Simulation summary

r2SCAN meta-GGA gives LuBeF₅ [Pnma, #62] a unit cell volume (28 atoms) of 492.0 Å³ and a volume per atom of 17.57 Å³.

r2SCAN meta-GGA gives Ca₅Y₃S₈ [R3̄m, #166] a cell volume V (hexagonal axes) of 1061 Å³ and a number of formula units Z of 3.

r2SCAN meta-GGA predicts that ordered Mg₀.₆Zn₀.₄S [I4/mmm, #139] has a unit cell volume of 341.3 Å³, a number of atoms in the cell of 20 and a volume per atom of 17.06 Å³.

r2SCAN meta-GGA predicts that Au₇Ag₂ [P3̄1m, #162] has a cell volume of 157.2 Å³, a number of atoms in the cell of 9 and a volume per atom of 17.47 Å³.